formula  symmetry  system  theory  BE relative to EF [eV]  core-level shift (CLS) [eV]  initial-state contribution to the binding energy shift [eV]  screening contribution to the core-level shift [eV]
L12 TaCo3  Pm-3m  Co 2p core level, reference: CoTe2, in space group 164  r2SCAN meta-GGA  778.08  0.02  0.36  -0.34
Ta3Al2C  P4132  Al 2p core level, reference: aluminium, in space group 225  r2SCAN meta-GGA  72.36  -0.34  -0.73  0.39